First-principles data

Compound & Symmetry & Theory & Result \\
\hline
Fr$_{2}$HBr & R$\bar{3}$m, No. 166 & r²SCAN+rVV10 & volume of the unit cell (hexagonal axes) 492.7 Å³; number of formula units Z 3; volume per atom 41.06 Å³ \\
MoSeS & P-3m1 & rev-vdW-DF2 & unit-cell volume (Z = 4) 229.5 Å³ \\